Calculated properties

Q: What does r2SCAN give for La4Ti2W7O27 (P321)?
A: The cell volume V (Z = 2) is 1050 Å³ and the volume per atom is 13.13 Å³.

Q: What does r2SCAN give for BaMnCuAs2 (P4/nmm)?
A: The cell volume V is 221.8 Å³ and the number of atoms in the cell is 10.

Q: What does PBEsol give for In7GaSb5As3 (P3m1)?
A: The cell volume V is 504.4 Å³, the number of formula units Z is 1 and the volume per atom is 31.52 Å³.

Q: What does r2SCAN give for InSb2O4Cl (P4/mmm)?
A: The cell volume V (Z = 1) is 121.3 Å³.

Task: estimate the r2SCAN result for Cd4SnS5 (I4/mmm).
Answer: cell volume V (20 atoms) 423.3 Å³

Task: estimate the r2SCAN result for Rb2AuH5 (I4mm).
Answer: cell volume V 316.6 Å³ and number of atoms in the cell 16

Task: estimate the PBE result for CaMgV2P4 (P4/mmm).
Answer: cell volume V 138.3 Å³, number of atoms in the cell 8 and volume per atom 17.28 Å³

Task: estimate the r2SCAN+rVV10 result for KSr2YPtZn3 (P-3m1).
Answer: cell volume V 520.6 Å³ and number of atoms in the cell 16

Task: estimate the PET-MAD-S 1.6 (machine-learned potential) result for CaInLiS3 (C2/m).
Answer: cell volume V (24 atoms) 482.7 Å³ and volume per atom 20.11 Å³

Q: What does r2SCAN give for tantalum phosphide (Fm-3m)?
A: The cell volume V is 128.8 Å³ and the number of atoms in the cell is 8.

Q: What does PET-MAD-S 1.6+D3(BJ) (machine-learned potential) give for SnGeS3Se (P3m1)?
A: The cell volume V is 132.6 Å³ and the number of atoms in the cell is 6.

Q: What does r2SCAN give for RbCdYBrCl5 (P1)?
A: The cell volume V is 302.5 Å³ and the number of atoms in the cell is 9.

Task: estimate the HSEsol result for α-cadmium phosphide (P4_2/nmc).
Answer: cell volume V (40 atoms) 923.2 Å³ and volume per atom 23.08 Å³

Task: estimate the r2SCAN+D3(BJ) result for V2CS2 (P-3m1).
Answer: cell volume V (5 atoms) 66.85 Å³

Q: What does optB86b-vdW give for Ti2TaNbGe2 (P-4m2)?
A: The cell volume V (6 atoms) is 102.7 Å³ and the volume per atom is 17.12 Å³.

Task: estimate the HISS result for LaPdCuZn (R3m).
Answer: cell volume V (hexagonal axes, 12 atoms) 246.1 Å³ and volume per atom 20.51 Å³

Q: What does r2SCAN give for TaNb2WMo4 (P2/m)?
A: The cell volume V is 131.4 Å³ and the number of formula units Z is 1.

Q: What does PBE give for Heusler Ni2MnSn (Fm-3m)?
A: The cell volume V (16 atoms) is 221.5 Å³.

Task: estimate the r2SCAN result for Rb2SrAs2O7 (C2/c).
Answer: cell volume V 844.3 Å³ and number of atoms in the cell 48

Q: What does r2SCAN+D4 give for N2IO6Br (P1)?
A: The cell volume V is 177.1 Å³ and the number of formula units Z is 1.

Task: estimate the HSE06+D3 result for C16H10HgN4O2 (P-1).
Answer: cell volume V (33 atoms) 347.8 Å³ and volume per atom 10.54 Å³

Q: What does r2SCAN give for Ti2ReNi9 (R-3m)?
A: The cell volume V (hexagonal axes, 36 atoms) is 410.8 Å³.

Q: What does MACE-MPA-0 (machine-learned potential) give for Fe2Ni5 (Immm)?
A: The cell volume V is 157.0 Å³ and the number of atoms in the cell is 14.

Task: estimate the r2SCAN result for V4WAl (P4/mmm).
Answer: cell volume V (6 atoms) 83.77 Å³